First-principles data

Crystal & Space group & Case & Functional & Atomic volume [Å³/atom] \\
\hline
Rb2Li2ZrS4 & C222, no. 21 & ordered C222 structure with 50% unlike-atom pairs & MACE-MPA-0 (machine-learned potential) & 26.8 \\
ZrNb2ReS8 & P3m1, no. 156 & - & r2SCAN+D3(BJ) & 19.8 \\
RbInO2 & R-3m, no. 166 & uniaxially strained by -1.5% along [0001] & r2SCAN+rVV10 & 15.3 \\
ordered Ga0.25Al0.75 & R-3m, no. 166 & - & r²SCAN & 16.1 \\